DFT results

Zr$_2$CoSi in Pmc2$_1$, orthorhombic was studied in DFT (r2SCAN), where its unit cell volume equals 139.8 Å³ and its number of formula units Z equals 2.